DFT results

Compound	Space group	Functional	Elastic constant (C44) [GPa]	Elastic constant (C55) [GPa]	Elastic constant (C66) [GPa]
Cs2TeO4	Pnma	r²SCAN	1.8	11.1	8.3